formula, space group, system, theory, remark, result
Li2YIn, "Fm-3m, cubic", -, DFT (r2SCAN), -, unscreened intraband plasma energy 2.11 eV; position of the lowest plasmon resonance 4.78 eV; width of the transparency window above the plasmon 0.00 eV; solar-weighted absorptance of an optically thick sample 53 %; daylight transmittance of a 10 nm film 28 %; average interband dielectric loss factor ε″ over the 800–2500 nm band 20
CaAmV2O8, "I-4m2, tetragonal", -, DFT (r2SCAN), -, Am 6d orbital occupancy per atom 1.3; centre of gravity of the occupied Am 6d states with respect to the top of the valence band -3.32 eV; Am 5f orbital occupancy per atom 5.7; centre of gravity of the occupied Am 5f states with respect to the top of the valence band -1.36 eV; V 3d orbital occupancy per atom 2.9; centre of gravity of the occupied V 3d states with respect to the top of the valence band -3.40 eV
Mg5Ag2Ga, "Pbam, orthorhombic", -, DFT (r2SCAN), -, Ag 4d orbital occupancy per atom 9.9; mean energy of the filled silver 4d states measured from the Fermi level -5.44 eV; Ga 4s orbital occupancy per atom 1.7; mean energy of the filled gallium 4s states measured from the Fermi level -6.40 eV; Ga 4p orbital occupancy per atom 3.7; mean energy of the filled gallium 4p states measured from the Fermi level -2.63 eV
ordered Ga0.5Al0.5P, "C2/m, monoclinic", -, PET-OMAD-S+D3(BJ) (machine-learned potential), -, Θ_D (elastic) 421.2 K
Zr3Rh2Cu, "Cmmm, orthorhombic", -, DFT (r2SCAN), -, atomic volume 18 Å³ per atom
"O-Y glass (40 at.% Y, balance O)", -, "Ta incorporated on the Y site, avg. over sites", DFT (r2SCAN), the same calculation in HSE06 failed its lab check; a learned potential made the glass, double donor level (2+/+) above E_v 3.47 eV; donor level (+/0) above E_v 3.40 eV; acceptor level (0/-) above E_v 3.87 eV; transition level (2+/0) above E_v 3.44 eV
Y2CuAg3, "P4mm, tetragonal", -, DFT (r2SCAN), -, "L* (CIELAB colour) 76; CIELAB a* (+ red, − green) -2; b* -1; C* (CIELAB color) 2"
NiAs-type ZrTe, "P63/mmc, hexagonal", -, DFT (r2SCAN), -, "bare plasma frequency ω_pl 2.76 eV; root mean square (RMS) electron velocity on the Fermi surface 4.26 ×10⁵ m/s; ρ·λ 32.2 ×10⁻¹⁶ Ω m²; ħω_p,min 2.74 eV; maximum plasma frequency 2.80 eV; product of resistivity and electron mean free path along the most favourable axis 32.1 ×10⁻¹⁶ Ω m²"
In2SiSeS2, P-1, -, r2SCAN+rVV10 shifted to the HSE06 gap, -, theoretical absorption onset relative to the band gap 0.33 eV; photon energy hν at the 10 per micron onset of direct absorption 2.34 eV; α_dir(589 nm) 4.7 per μm; ideal solar cell efficiency for a 0.5 μm thick absorber with direct absorption only 17.7 %
KGaGe2F8, "P-1, triclinic", -, hybrid DFT (HSE06), -, theoretical direct band gap 5.29 eV; theoretical band gap including spin-orbit coupling 5.29 eV
TiNbAl, "Pnma, orthorhombic", -, DFT (r2SCAN), -, density of states at the Fermi level 0.76 per eV per atom
RbGaCl4, "Pnma, orthorhombic", free carriers (electrons), r2SCAN+SOC, -, Seebeck coefficient α for a doping density of 1e+18/cm³ at 900 K -603 uV/K; Seebeck coefficient α for a doping density of 1e+19/cm³ at 900 K -406 uV/K; Seebeck coefficient α for a doping density of 1e+20/cm³ at 900 K -222 uV/K; Seebeck coefficient α for a doping density of 1e+21/cm³ at 900 K -81 uV/K